Cu3Cs2F8 (space group No. 12) | DFT-r2SCAN | cell volume per atom: 18 Å³ per atom
C13H13N3O4 (space group No. 7) | r2SCAN+rVV10 | cell volume per atom: 9 Å³ per atom